Calculated properties

| crystal | symmetry | theory | result |
|---|---|---|---|
| CrAg3Te4 | Imm2 | PBEsol | volume of the unit cell (Z = 4) 874.2 Å³ |
| BiLaO2Te | Cmcm, no. 63 | r2SCAN+rVV10 | volume of the unit cell (Z = 4) 421.6 Å³ |
| LiO2 (lithium oxide) | Fd-3m, no. 227 | MACE-MPA-0 (machine-learned potential) | volume of the unit cell (48 atoms) 871.0 Å³ |
| Zr2Mo3C5 (zirconium molybdenum carbide) | P-6m2, no. 187 | r2SCAN | volume of the unit cell (10 atoms) 112.3 Å³ |
| ordered Sc0.5In0.5N | R3m, no. 160 | PBEsol | volume of the unit cell (hexagonal axes) 177.7 Å³; number of atoms in the cell 12 |
| NbHf2CN2 | I4/mmm, no. 139 | PBEsol | volume of the unit cell 136.1 Å³; number of atoms in the cell 12; volume per atom 11.34 Å³ |
| Mn3FeGe2 (manganese iron germanide) | Ibam, no. 72 | r2SCAN | volume of the unit cell 349.7 Å³; number of atoms in the cell 24; volume per atom 14.57 Å³ |
| Mo6TlB6 | P-4m2 | r2SCAN | volume of the unit cell (Z = 2) 301.1 Å³ |
| Sr2GaVO6 (strontium gallium vanadium oxide) | Fm-3m, no. 225 | PBEsol | volume of the unit cell 453.5 Å³; number of atoms in the cell 40 |
| intermetallic Co7Ir | P-6m2, no. 187 | MACE-MPA-0 (machine-learned potential) | volume of the unit cell (Z = 1) 91.47 Å³ |
| Mn2BaOTe2 | Imm2, no. 44 | r2SCAN | volume of the unit cell 336.8 Å³; number of formula units Z 2 |
| intermetallic HfMn2 | P6_3/mmc, no. 194 | SevenNet-0 (machine-learned potential) | volume of the unit cell (Z = 4) 169.6 Å³; volume per atom 14.13 Å³ |
| γ-V2Cu2O7 | - | r2SCAN+U | volume of the unit cell 268.4 Å³; number of formula units Z 2 |
| NbTa3Sr2Rb4O14 | Amm2, no. 38 | r2SCAN | volume of the unit cell (48 atoms) 722.4 Å³ |
| Zr4GaP2Te4 | P2/m, no. 10 | r2SCAN | volume of the unit cell (22 atoms) 564.5 Å³ |
| InB6Sb7 | R3m, no. 160 | PET-OMat-S (machine-learned potential) | volume of the unit cell (hexagonal axes) 863.8 Å³; number of formula units Z 3; volume per atom 20.57 Å³ |